* monoclinic In3Na5O4 [Cm, No. 8]: MACE-MPA-0 (machine-learned potential) cell volume V (Z = 2) 525.4 Å³
* trigonal Co2Ge2ScZn [P-3m1, No. 164]: r2SCAN unit-cell volume 85.69 Å³, number of formula units Z 1
* monoclinic Cs2Se3Sn [C2/m, No. 12]: r2SCAN+rVV10 cell volume 945.4 Å³, number of formula units Z 4
* InB2As3 [I-4m2]: r2SCAN volume of the conventional unit cell 214.6 Å³, number of formula units Z 2, volume per atom 17.89 Å³
* LaIr2 [Fd-3m]: PBE unit-cell volume (Z = 8) 462.9 Å³
* orthorhombic HfMn6Ta5 [Cmmm, No. 65]: r2SCAN conventional cell volume 343.2 Å³, number of formula units Z 2
* WSTe [R3m]: PBE+D3(BJ) unit cell volume (hexagonal axes) 185.1 Å³, number of formula units Z 3, volume per atom 20.57 Å³
* Sr2GeAsSb [P-1]: r2SCAN+D3(BJ)-ATM unit cell volume 314.9 Å³, number of formula units Z 2
* cubic digold sulfide [Pn-3m, No. 224]: rSCAN unit cell volume (6 atoms) 146.9 Å³, volume per atom 24.48 Å³
* CdZnS2 [P3m1]: Stillinger-Weber (force field) cell volume V (12 atoms) 265.8 Å³, volume per atom 22.15 Å³
* tetragonal BaMgSb [I4/mmm, No. 139]: PBEsol+D3 volume of the unit cell (12 atoms) 370.9 Å³, volume per atom 30.91 Å³
* tetragonal AlBeInSe4 [I-4, No. 82]: r2SCAN volume of the conventional unit cell 337.1 Å³, number of formula units Z 2, volume per atom 24.08 Å³